Computed values

| compound | space group | case | method | remark | result |
|---|---|---|---|---|---|
| RuAsSe | P21 | (001) surface, 8.5 Å film | GGA-PBEsol | - | work function 4.9 eV |
| TaB(111) [Cmcm] on top of CaMg₂Bi₂(101̄1) [P3̄m1] | - | - | r2SCAN+rVV10 | this method failed a lab check: work of separation | ideal work of separation (W_sep) 1.65 J m-2 |